Calculated properties

* BaMgSn (P6_3/mmc): r²SCAN formation energy relative to the convex hull 66 meV atom⁻¹, crystal binding energy relative to isolated atoms 2.97 eV atom⁻¹, mass density 4.43 g/cm^3, formation energy per atom including spin-orbit coupling -0.635 eV atom⁻¹